Computed values

At the r²SCAN+rVV10 shifted to the HSE06 gap level, RbKSnS3 (rubidium potassium tin sulfide) (space group P-1) shows a static index of refraction (electronic only) of 1.99, an ε∞ of 3.97, a 589 nm refractive index of 2.07, an optical birefringence (λ → ∞) of 0.112, a birefringence Δn at 589 nm of 0.125 and a νd of 16.

According to r²SCAN shifted to the HSE06 gap, Cs4SrMg3F12 (cesium strontium magnesium fluoride) (space group R-3m) has a static index of refraction (electronic only) of 1.48, an ε∞ of 2.18, a 589 nm refractive index of 1.49, an optical birefringence (λ → ∞) of 0.003, a birefringence Δn at 589 nm of 0.003 and a νd of 95.

According to r²SCAN shifted to the HSE06 gap, erbium sesquisulfide (space group Pnma) has a static index of refraction (electronic only) of 2.66, an ε∞ of 7.05, a 589 nm refractive index of 2.93, an optical birefringence (λ → ∞) of 0.065, a birefringence Δn at 589 nm of 0.124 and a photon energy at which the direct absorption coefficient reaches 1 μm⁻¹ of 2.09 eV.

At the r²SCAN shifted to the HSE06 gap level, KTlPtF6 (potassium thallium platinum fluoride) (space group P-31c) shows a static index of refraction (electronic only) of 1.65, an ε∞ of 2.74, a 589 nm refractive index of 1.68, an optical birefringence (λ → ∞) of 0.025, a birefringence Δn at 589 nm of 0.026 and a νd of 30.